DFT results

Calculations on CaLi2Ga (Fm-3m) with TM yield a cell volume V of 305.5 Å³, a number of formula units Z of 4 and a volume per atom of 19.09 Å³.
With HSE06, we obtain for FrCs3Br4 (Cmmm) a cell volume (16 atoms) of 807.1 Å³.
Calculations on B5N3Sb2 (Imm2) with PBEsol yield a unit cell volume (Z = 2) of 212.5 Å³.
Calculations on Ag2CdSiSeTe3 (P1) with PET-OMAD-S (machine-learned potential) yield a cell volume V of 467.0 Å³ and a number of atoms in the cell of 16.
With PBE, we obtain for ErPrCo6 (R3m) a cell volume (hexagonal axes, 72 atoms) of 1068 Å³ and a volume per atom of 14.84 Å³.
Calculations on Y4Sb2Se3 (P-43m) with PBEsol yield a unit-cell volume of 312.8 Å³ and a number of formula units Z of 1.
Calculations on MgGeTe2 (P4/mmm) with PBEsol yield a unit cell volume (Z = 1) of 102.9 Å³.
Calculations on TiV2Ir (F-43m) with SevenNet-0 (machine-learned potential) yield a unit cell volume (16 atoms) of 228.5 Å³.